PbHfO3–BaxPb1−xSnO3 (x = 0.5) heterointerface (substrate: PbHfO3(001)) by a dielectric-dependent hybrid + SOC (remark: this method failed a lab check: barrier for electrons) => CBM of Ba0.5Pb0.5SnO3 relative to PbHfO3 -1.336 eV
InxGa1−xAs (x = 0.125)–GaAs1−xSbx (x = 0.25) heterointerface (substrate: GaAs(001)) by HSE06 + SOC => CBM of GaAs0.75Sb0.25 relative to In0.125Ga0.875As 0.172 eV, VBM of In0.125Ga0.875As relative to GaAs0.75Sb0.25 -0.320 eV, calculated bandgap of In0.125Ga0.875As 1.09 eV, calculated bandgap of GaAs0.75Sb0.25 0.941 eV
β-In0.25Ga1.75O3/β-In0.5Ga1.5O3 on β-In0.5Ga1.5O3(010) by a dielectric-dependent hybrid + SOC => CBM of β-In0.5Ga1.5O3 relative to β-In0.25Ga1.75O3 -0.173 eV, calculated bandgap of β-In0.25Ga1.75O3 4.590 eV, calculated bandgap of β-In0.5Ga1.5O3 4.401 eV
ZnTe/Cd0.375Mg0.625Se on ZnTe(001) by HSE06 + SOC => CBM of Cd0.375Mg0.625Se relative to ZnTe -0.766 eV, VBM of ZnTe relative to Cd0.375Mg0.625Se 1.287 eV, calculated bandgap of ZnTe 1.989 eV, calculated bandgap of Cd0.375Mg0.625Se 2.510 eV
KTaO3/CaHfO3 on CaHfO3(001) by a dielectric-dependent hybrid + SOC (remark: this method failed a lab check: barrier for electrons) => CBM of CaHfO3 relative to KTaO3 2.664 eV
GaAs–In0.125Ga0.875As0.8125Sb0.1875 heterointerface (substrate: GaAs(001)) by HSE06 + SOC => CBM of In0.125Ga0.875As0.8125Sb0.1875 relative to GaAs -0.0886 eV, VBM of GaAs relative to In0.125Ga0.875As0.8125Sb0.1875 -0.337 eV, calculated bandgap of GaAs 1.30 eV, calculated bandgap of In0.125Ga0.875As0.8125Sb0.1875 0.878 eV
InP/In0.375Ga0.625As on InP(001) by HSE06 + SOC => CBM of In0.375Ga0.625As relative to InP -0.298 eV, VBM of InP relative to In0.375Ga0.625As -0.484 eV, calculated bandgap of InP 1.384 eV, calculated bandgap of In0.375Ga0.625As 0.602 eV
In0.5Ga0.5As0.8125P0.1875–InxAl1−xP (x = 0.9375) heterointerface (substrate: InP(001)) by HSE06 + SOC => CBM of In0.9375Al0.0625P relative to In0.5Ga0.5As0.8125P0.1875 0.282 eV, VBM of In0.5Ga0.5As0.8125P0.1875 relative to In0.9375Al0.0625P 0.412 eV, calculated bandgap of In0.5Ga0.5As0.8125P0.1875 0.789 eV, calculated bandgap of In0.9375Al0.0625P 1.483 eV
AlxGa1−xAs (x = 0.1875)–InxGa1−xP (x = 0.375) heterointerface (substrate: GaAs(001)) by HSE06 + SOC => CBM of In0.375Ga0.625P relative to Al0.1875Ga0.8125As 0.096 eV, VBM of Al0.1875Ga0.8125As relative to In0.375Ga0.625P 0.322 eV, calculated bandgap of Al0.1875Ga0.8125As 1.534 eV, calculated bandgap of In0.375Ga0.625P 1.951 eV
In0.375Ga0.625As0.875Sb0.125–AlAs1−xSbx (x = 0.4375) heterointerface (substrate: InP(001)) by HSE06 + SOC => CBM of AlAs0.5625Sb0.4375 relative to In0.375Ga0.625As0.875Sb0.125 0.774 eV, VBM of In0.375Ga0.625As0.875Sb0.125 relative to AlAs0.5625Sb0.4375 0.277 eV, calculated bandgap of In0.375Ga0.625As0.875Sb0.125 0.502 eV, calculated bandgap of AlAs0.5625Sb0.4375 1.55 eV
GaAs–In0.0625Al0.9375P0.5625Sb0.4375 heterointerface (substrate: GaAs(110)) by HSE06 + SOC => CBM of In0.0625Al0.9375P0.5625Sb0.4375 relative to GaAs -0.221 eV, VBM of GaAs relative to In0.0625Al0.9375P0.5625Sb0.4375 -0.034 eV, calculated bandgap of GaAs 1.304 eV, calculated bandgap of In0.0625Al0.9375P0.5625Sb0.4375 1.050 eV
In0.6875Al0.3125Sb/InAs0.3125Sb0.6875 on InAs0.3125Sb0.6875(001) by HSE06 + SOC (remark: a layer has next to no gap) => CBM of InAs0.3125Sb0.6875 relative to In0.6875Al0.3125Sb -0.704 eV, VBM of In0.6875Al0.3125Sb relative to InAs0.3125Sb0.6875 -0.005 eV, calculated bandgap of In0.6875Al0.3125Sb 0.646 eV, calculated bandgap of InAs0.3125Sb0.6875 -0.062 eV
GaAs/Al0.25Ga0.75As0.3125P0.6875 on GaAs(001) by HSE06 + SOC => CBM of Al0.25Ga0.75As0.3125P0.6875 relative to GaAs 0.120 eV, VBM of GaAs relative to Al0.25Ga0.75As0.3125P0.6875 0.330 eV, calculated bandgap of GaAs 1.30 eV, calculated bandgap of Al0.25Ga0.75As0.3125P0.6875 1.75 eV
In0.375Al0.375Ga0.25Sb/In0.8125Ga0.1875P0.8125Sb0.1875 on Al0.375Ga0.625Sb(110) by HSE06 + SOC => CBM of In0.8125Ga0.1875P0.8125Sb0.1875 relative to In0.375Al0.375Ga0.25Sb -0.982 eV, VBM of In0.375Al0.375Ga0.25Sb relative to In0.8125Ga0.1875P0.8125Sb0.1875 0.565 eV, calculated bandgap of In0.375Al0.375Ga0.25Sb 0.806 eV, calculated bandgap of In0.8125Ga0.1875P0.8125Sb0.1875 0.388 eV
In0.5Al0.5As/GaAs0.625Sb0.375 on GaP0.4375Sb0.5625(110) by HSE06 + SOC => CBM of GaAs0.625Sb0.375 relative to In0.5Al0.5As -0.140 eV, VBM of In0.5Al0.5As relative to GaAs0.625Sb0.375 -0.579 eV, calculated bandgap of In0.5Al0.5As 1.487 eV, calculated bandgap of GaAs0.625Sb0.375 0.768 eV
AlxGa1−xAs (x = 0.875)–In0.1875Al0.3125Ga0.5P heterointerface (substrate: GaAs(001)) by HSE06 + SOC => CBM of In0.1875Al0.3125Ga0.5P relative to Al0.875Ga0.125As -0.0836 eV, VBM of Al0.875Ga0.125As relative to In0.1875Al0.3125Ga0.5P 0.0649 eV, calculated bandgap of Al0.875Ga0.125As 1.96 eV, calculated bandgap of In0.1875Al0.3125Ga0.5P 1.95 eV
In0.0625Al0.75Ga0.1875As0.75P0.25/GaAs on GaAs(001) by HSE06 + SOC => CBM of GaAs relative to In0.0625Al0.75Ga0.1875As0.75P0.25 -0.134 eV, VBM of In0.0625Al0.75Ga0.1875As0.75P0.25 relative to GaAs -0.515 eV, calculated bandgap of In0.0625Al0.75Ga0.1875As0.75P0.25 1.953 eV, calculated bandgap of GaAs 1.304 eV
LaAl0.25Lu0.75O3/Ba0.5Sr0.5HfO3 on Ba0.5Sr0.5HfO3(001) by a dielectric-dependent hybrid + SOC (remark: this method failed a lab check: barrier for electrons) => CBM of Ba0.5Sr0.5HfO3 relative to LaAl0.25Lu0.75O3 -1.155 eV
PbSnO3/BaTiO3 on PrScO3(001) by a dielectric-dependent hybrid + SOC (remark: this method failed a lab check: barrier for electrons) => CBM of BaTiO3 relative to PbSnO3 -0.201 eV
PbTiO3–NaSbO3 heterointerface (substrate: LaAl0.75Ga0.25O3(001)) by a dielectric-dependent hybrid + SOC (remark: this method failed a lab check: barrier for electrons) => CBM of NaSbO3 relative to PbTiO3 -0.676 eV
AlxGa1−xSb (x = 0.5625)–In0.0625Al0.8125Ga0.125As0.1875Sb0.8125 heterointerface (substrate: GaSb(001)) by HSE06 + SOC => CBM of In0.0625Al0.8125Ga0.125As0.1875Sb0.8125 relative to Al0.5625Ga0.4375Sb -0.0167 eV, VBM of Al0.5625Ga0.4375Sb relative to In0.0625Al0.8125Ga0.125As0.1875Sb0.8125 0.217 eV, calculated bandgap of Al0.5625Ga0.4375Sb 1.23 eV, calculated bandgap of In0.0625Al0.8125Ga0.125As0.1875Sb0.8125 1.43 eV
β-Al0.75In0.5Ga0.75O3–β-Al1.5In0.25Ga0.25O3 heterointerface (substrate: β-Ga2O3(001)) by a dielectric-dependent hybrid + SOC => CBM of β-Al1.5In0.25Ga0.25O3 relative to β-Al0.75In0.5Ga0.75O3 0.813 eV, calculated bandgap of β-Al0.75In0.5Ga0.75O3 4.99 eV, calculated bandgap of β-Al1.5In0.25Ga0.25O3 6.21 eV
β-Ga2O3–β-Al0.5In0.25Ga1.25O3 heterointerface (substrate: β-Ga2O3(−201)) by a dielectric-dependent hybrid + SOC => CBM of β-Al0.5In0.25Ga1.25O3 relative to β-Ga2O3 0.281 eV, calculated bandgap of β-Ga2O3 5.050 eV, calculated bandgap of β-Al0.5In0.25Ga1.25O3 5.183 eV
In0.9375Ga0.0625P0.4375Sb0.5625–InP1−xSbx (x = 0.125) heterointerface (substrate: GaSb(001)) by HSE06 + SOC => CBM of InP0.875Sb0.125 relative to In0.9375Ga0.0625P0.4375Sb0.5625 -0.136 eV, VBM of In0.9375Ga0.0625P0.4375Sb0.5625 relative to InP0.875Sb0.125 0.438 eV, calculated bandgap of In0.9375Ga0.0625P0.4375Sb0.5625 0.394 eV, calculated bandgap of InP0.875Sb0.125 0.696 eV
β-(InxGa1−x)2O3 (x = 0.125)–β-(AlxIn1−x)2O3 (x = 0.75) heterointerface (substrate: β-Ga2O3(010)) by a dielectric-dependent hybrid + SOC => CBM of β-Al1.5In0.5O3 relative to β-In0.25Ga1.75O3 1.07 eV, calculated bandgap of β-In0.25Ga1.75O3 4.85 eV, calculated bandgap of β-Al1.5In0.5O3 6.08 eV
PbTiO3–SrSnxTi1−xO3 (x = 0.5) heterointerface (substrate: SrTiO3(001)) by a dielectric-dependent hybrid + SOC (remark: this method failed a lab check: barrier for electrons) => CBM of SrSn0.5Ti0.5O3 relative to PbTiO3 1.378 eV
In0.1875Al0.125Ga0.6875As–GaAs heterointerface (substrate: GaAs(001)) by HSE06 + SOC => CBM of GaAs relative to In0.1875Al0.125Ga0.6875As 0.0557 eV, VBM of In0.1875Al0.125Ga0.6875As relative to GaAs 0.0192 eV, calculated bandgap of In0.1875Al0.125Ga0.6875As 1.23 eV, calculated bandgap of GaAs 1.30 eV
CaZrO3/BaTiO3 on KTaO3(001) by a dielectric-dependent hybrid + SOC (remark: this method failed a lab check: barrier for electrons) => CBM of BaTiO3 relative to CaZrO3 -2.164 eV
InxAl1−xAs (x = 0.25)–GaAs heterointerface (substrate: GaAs(001)) by HSE06 + SOC => CBM of GaAs relative to In0.25Al0.75As -0.175 eV, VBM of In0.25Al0.75As relative to GaAs -0.312 eV, calculated bandgap of In0.25Al0.75As 1.79 eV, calculated bandgap of GaAs 1.30 eV
LaLuO3–PbSnO3 heterointerface (substrate: PbSnO3(001)) by a dielectric-dependent hybrid + SOC (remark: this method failed a lab check: barrier for electrons) => CBM of PbSnO3 relative to LaLuO3 -3.432 eV
In0.5Ga0.5As0.9375Sb0.0625–Al0.0625Ga0.9375As0.875Sb0.125 heterointerface (substrate: InP(001)) by HSE06 + SOC => CBM of Al0.0625Ga0.9375As0.875Sb0.125 relative to In0.5Ga0.5As0.9375Sb0.0625 0.240 eV, VBM of In0.5Ga0.5As0.9375Sb0.0625 relative to Al0.0625Ga0.9375As0.875Sb0.125 -0.137 eV, calculated bandgap of In0.5Ga0.5As0.9375Sb0.0625 0.562 eV, calculated bandgap of Al0.0625Ga0.9375As0.875Sb0.125 0.666 eV
MgSe1−xTex (x = 0.875)–CdTe heterointerface (substrate: CdTe(001)) by HSE06 + SOC => CBM of CdTe relative to MgSe0.125Te0.875 -0.862 eV, VBM of MgSe0.125Te0.875 relative to CdTe -0.638 eV, calculated bandgap of MgSe0.125Te0.875 2.767 eV, calculated bandgap of CdTe 1.266 eV